{"formula": "monoclinic TaSn₂Pt₂S₁₀", "sg": "C2/m", "case": "fixed TaSn₂Pt₂Se₁₀ cell", "xc": "SCAN+rVV10", "density of states within about 0.4 eV of the Fermi level [states/eV per atom]": 0.266}
{"formula": "Ag8CuSn3", "sg": "P3m1", "case": "at 2 GPa", "xc": "HSE06+D3(BJ)", "remark": "doubtful", "density of states within about 0.4 eV of the Fermi level [states/eV per atom]": 0.230}
{"formula": "rhombohedral Hf₅ZrVN₇", "sg": "R3m", "case": "O atom occupying a N lattice site (site 6 of 7), x_O = 4.76%", "xc": "r2SCAN", "density of states within about 0.4 eV of the Fermi level [states/eV per atom]": 0.358, "spin polarisation near the Fermi level [%]": 21.53, "net spin moment of the cell [μB]": 6.12, "largest spin moment on one atom [μB]": 1.819}
{"formula": "orthorhombic Ti₂Nb₂SeS", "sg": "Imma", "case": "+3.38% shear, axes [010] and [001]", "xc": "rVV10", "density of states within about 0.4 eV of the Fermi level [states/eV per atom]": 0.670, "energy relative to the unstrained cell [meV/atom]": 1.830, "shear stress [GPa]": 0.962}
{"formula": "Ta2W3Si10", "sg": "C2/m", "xc": "HSE06", "density of states within about 0.4 eV of the Fermi level [states/eV per atom]": 0.188}
{"formula": "tetragonal Y₂Sn₃Sb", "sg": "I4₁/amd", "case": "neutral Y-on-Sn antisite (12-fold site), supercell of 24 atoms", "xc": "LAK", "density of states within about 0.4 eV of the Fermi level [states/eV per atom]": 0.427}
{"formula": "Zr8RhPd3", "sg": "P4/mmm", "case": "Pt substituting for Pd (site 2 of 2), 1 in 12", "xc": "BEEF-vdW", "density of states within about 0.4 eV of the Fermi level [states/eV per atom]": 0.776}
{"formula": "monoclinic Ti₃Mo₄RuN₈", "sg": "Cm", "case": "neutral N monovacancy (site 5 of 8), supercell of 32 atoms", "xc": "PBEsol", "density of states within about 0.4 eV of the Fermi level [states/eV per atom]": 0.414}
{"formula": "rhombohedral La₆Rh₂CoPt", "sg": "R3", "xc": "r²SCAN+SOC", "density of states within about 0.4 eV of the Fermi level [states/eV per atom]": 0.699}
{"formula": "Sr6AgPt", "sg": "P3", "xc": "r2SCAN", "density of states within about 0.4 eV of the Fermi level [states/eV per atom]": 0.750, "energy relative to the R-3 order [meV/atom]": 4.538}
{"formula": "tetragonal MgGa₂", "sg": "I4/mmm", "case": "In atom occupying a Mg lattice site, 1-in-9 replacement", "xc": "LDA", "density of states within about 0.4 eV of the Fermi level [states/eV per atom]": 0.402}
{"formula": "monoclinic Zr₃Co₈Ni", "sg": "Cm", "xc": "SOGGA", "density of states within about 0.4 eV of the Fermi level [states/eV per atom]": 1.382, "spin polarisation near the Fermi level [%]": -47.25, "largest spin moment on one atom [μB]": 1.261}
{"formula": "tetragonal Pt₄S", "sg": "P4̄2₁c", "xc": "rev-vdW-DF2", "density of states within about 0.4 eV of the Fermi level [states/eV per atom]": 0.641}
{"formula": "Hf4TaW3Si4", "sg": "I-42m", "case": "-2.25% biaxial strain in the (001) plane", "xc": "PBEsol", "remark": "doubtful", "density of states within about 0.4 eV of the Fermi level [states/eV per atom]": 0.449}
{"formula": "tetragonal Pd₂NiAu", "sg": "P4/mmm", "xc": "r2SCAN", "density of states within about 0.4 eV of the Fermi level [states/eV per atom]": 0.773, "largest spin moment on one atom [μB]": 1.046}
{"formula": "hexagonal Mg₂Cu₃Zn", "sg": "P6₃/mmc", "case": "Au atom occupying a Zn lattice site, 1-in-6 replacement", "xc": "GAM", "density of states within about 0.4 eV of the Fermi level [states/eV per atom]": 0.346}